Calculated properties

Calculations on hexagonal CdCu6In (P-6m2, no. 187) with PET-OMAD-S (machine-learned potential) yield a unit cell volume of 108.1 Å³, a number of atoms in the cell of 8 and a volume per atom of 13.51 Å³. Calculations on monoclinic NiIn3 (C2/m, no. 12) with PET-OMat-S (machine-learned potential) yield a unit cell volume of 178.0 Å³ and a number of atoms in the cell of 8. Calculations on tetragonal ordered Na0.8Li0.2Br (I4/mmm, no. 139) with DFT-r2SCAN yield a unit cell volume (20 atoms) of 505.6 Å³. With DFT-r2SCAN, we obtain for cubic ordered Ga0.25Al0.75As (P-43m, no. 215) a unit cell volume of 182.6 Å³, a number of atoms in the cell of 8 and a volume per atom of 22.83 Å³. With MS-B86bl, we obtain for cubic TaMo3C4 (Pm-3m, no. 221) a unit cell volume (Z = 1) of 84.27 Å³. Calculations on rhombohedral Hf2Ta3Pt (R-3m, no. 166) with r²SCAN+SOC yield a unit cell volume (hexagonal axes, 18 atoms) of 343.2 Å³. With r²SCAN+rVV10, we obtain for tetragonal V7Ir (I4/mmm, no. 139) a unit cell volume (Z = 2) of 209.7 Å³. Calculations on full-Heusler Ni2MnAl with DFT-PBEsol yield a unit cell volume of 186.5 Å³ and a number of formula units Z of 4.